According to MACE-MPA-0 (machine-learned potential), In<sub>3</sub>NP<sub>2</sub> (No. 6) has a unit-cell volume (12 atoms) of 268.5 Å³.

According to DFT (r2SCAN), Al<sub>4</sub>Ni<sub>2</sub>CoFe (No. 123) has a unit-cell volume of 94.32 Å³ and a number of atoms in the cell of 8.

According to DFT (PBEsol), NbMg<sub>5</sub>O<sub>6</sub> (No. 12) (remark: doubtful: a missing or small moment may come from starting with too little spin, or none) has a unit-cell volume of 234.1 Å³, a number of atoms in the cell of 24 and a volume per atom of 9.753 Å³.

According to PET-OMat-S (machine-learned potential), GdAlH6 (R-3m) has a unit-cell volume (hexagonal axes, Z = 3) of 209.8 Å³ and a volume per atom of 8.742 Å³.

At the rev-vdW-DF2 level, PtSnTiTe<sub>6</sub> (No. 146) shows a unit-cell volume (hexagonal axes, 27 atoms) of 766.9 Å³ and a volume per atom of 28.41 Å³.

At the r2SCAN+rVV10 level, Ge<sub>9</sub>Si<sub>2</sub>C<sub>5</sub> (No. 6) (remark: doubtful: it relaxed to a cell whose proportions differ from the given one's by over 8%) shows a unit-cell volume (16 atoms) of 263.9 Å³.

At the r2SCAN+D3(BJ) level, TaMoS3Se (Pmc21) shows a unit-cell volume of 232.8 Å³ and a number of atoms in the cell of 12.

According to DFT (PBE), CrV<sub>3</sub>SiB<sub>4</sub> (No. 59) has a unit-cell volume (18 atoms) of 166.3 Å³ and a volume per atom of 9.240 Å³.

At the DFT (PBEsol) level, TiAg<sub>2</sub>SSe<sub>2</sub> (No. 36) shows a unit-cell volume of 538.4 Å³, a number of atoms in the cell of 24 and a volume per atom of 22.43 Å³.

According to MACE-MPA-0 (machine-learned potential), MgGe<sub>2</sub>O<sub>5</sub> (No. 2) has a unit-cell volume (16 atoms) of 168.8 Å³.

According to MACE-MPA-0 (machine-learned potential), BiFeO<sub>3</sub> (bismuth ferrite) (No. 160) (remark: not the ground state) has a unit-cell volume (hexagonal axes) of 205.5 Å³ and a number of formula units Z of 3.

At the DFT (LDA) level, ordered Sn<sub>0.25</sub>Ge<sub>0.75</sub>S (No. 6) shows a unit-cell volume (8 atoms) of 160.5 Å³.

According to optPBE-vdW, PbGe<sub>2</sub> (No. 141) has a unit-cell volume (12 atoms) of 366.1 Å³.

At the PBE0 level, rock-salt CaS (Fm-3m) shows a unit-cell volume of 184.8 Å³, a number of atoms in the cell of 8 and a volume per atom of 23.10 Å³.

At the DFT (PBEsol) level, HgPbS2 (P-4m2) shows a unit-cell volume (Z = 1) of 119.2 Å³.

At the DFT (PBE) level, CdBeSi<sub>2</sub>P<sub>4</sub> (No. 82) shows a unit-cell volume (Z = 2) of 306.5 Å³.

According to DFT (r2SCAN), ScAlTeO6 (P312) has a unit-cell volume of 97.38 Å³ and a number of formula units Z of 1.

At the DFT (PBE) level, CuPdTi<sub>2</sub> (No. 59) shows a unit-cell volume of 120.3 Å³, a number of atoms in the cell of 8 and a volume per atom of 15.04 Å³.

At the DFT (PBE) level, Ir<sub>6</sub>Hf<sub>2</sub>B<sub>7</sub> (No. 147) shows a unit-cell volume (Z = 1) of 173.1 Å³ and a volume per atom of 11.54 Å³.

According to r2SCAN+U, CrIn<sub>2</sub>F<sub>4</sub> (No. 12) has a unit-cell volume of 276.4 Å³ and a number of formula units Z of 2.

According to r2SCAN+D3(BJ), Ti<sub>4</sub>Ag (No. 166) has a unit-cell volume (hexagonal axes) of 253.6 Å³ and a number of formula units Z of 3.

According to r2SCAN+rVV10, Ba<sub>3</sub>P<sub>2</sub> (barium phosphide) (No. 164) has a unit-cell volume (Z = 1) of 176.1 Å³.

At the DFT (r2SCAN) level, Ge2Si5C5Sn2 (R3m) shows a unit-cell volume (hexagonal axes) of 616.3 Å³ and a number of atoms in the cell of 42.

At the DFT (PBE) level, NbHfC<sub>2</sub> (No. 164) shows a unit-cell volume of 50.47 Å³ and a number of atoms in the cell of 4.